- Sr2MgSb2 [Cmc21]: PET-MAD-S 1.6 (machine-learned potential) unit cell volume (20 atoms) 682.2 Å³
- MgYCuP2 [Cm]: MS-PBEl unit cell volume (Z = 2) 191.5 Å³
- LiTiAs [P63/mmc]: r²SCAN unit cell volume (Z = 2) 94.08 Å³, volume per atom 15.68 Å³
- MoCoGe [Pnma]: r²SCAN unit cell volume 159.4 Å³, number of atoms in the cell 12
- CaGeF6 [Fm-3m]: r²SCAN unit cell volume (Z = 4) 528.0 Å³
- SrCaCu2Ga2 [P-3m1]: GGA-PBEsol unit cell volume 126.5 Å³, number of formula units Z 1
- Ti2W2GeSi [P4mm]: GGA-PBEsol unit cell volume 93.65 Å³, number of formula units Z 1
- anatase-type SnO2 [I41/amd]: GGA-PBEsol unit cell volume 165.1 Å³, number of atoms in the cell 12